Calculated properties

VNiRuGa [F-43m] was studied in r2SCAN meta-GGA, where its magnetisation equals 0.45 T and its spin polarisation at Fermi level equals 95 %.
Sc₅Co₂Ag [I4/mcm, tetragonal] was studied in r2SCAN meta-GGA, where its magnetisation equals 0.021 T and its spin polarisation at Fermi level equals -7 %.
La₃Ni₇Rh₂ [R3̄m, rhombohedral] was studied in r2SCAN meta-GGA, where its magnetisation equals 0.14 T and its spin polarisation at Fermi level equals -41 %.
RaNiIO₆ [P312, trigonal] was studied in r2SCAN meta-GGA, where its magnetisation equals 0.085 T.
MnPdAs [Pnma] was studied in r2SCAN meta-GGA, where its magnetisation equals 0.97 T and its spin polarisation at Fermi level equals 89 %.
Within r2SCAN meta-GGA, EuMnOTe₂ [C2/m, monoclinic] is found to have a magnetisation of 1.05 T and a spin polarisation at Fermi level of 93 %.
FeIr₄Zn₂Ge [P4/mmm, tetragonal] was studied in r2SCAN meta-GGA, where its magnetisation equals 0.48 T and its spin polarisation at Fermi level equals 27 %.
Within r2SCAN+U, Cs₂ScV₃F₁₂ [R3̄m, rhombohedral] is found to have a magnetisation of 0.31 T and a spin polarisation at Fermi level of 100 %.
CuMg2Co3O8 [R3m] was studied in r2SCAN+U, where its magnetisation equals 0.17 T.
C₇H₅FN₃S₄ [P4̄2₁m, tetragonal] was studied in r2SCAN+rVV10, where its magnetisation equals 0.048 T.
Within r2SCAN meta-GGA, Ba₆InGa₂ [Immm, orthorhombic] is found to have a magnetisation of 0.029 T and a spin polarisation at Fermi level of 23 %.
Within r2SCAN+U, CaAg2NiF6 [Pmmn] is found to have a magnetisation of 0.16 T.